{"formula": "amorphous Sr31B28Al23Si18 oxynitride with 42% N", "xc": "r2SCAN+rVV10", "remark": "a learned potential made the glass", "vibrational specific heat (harmonic, T = 500 K) [J/g·K]": 0.741, "vibrational specific heat (harmonic, T = 600 K) [J/g·K]": 0.783}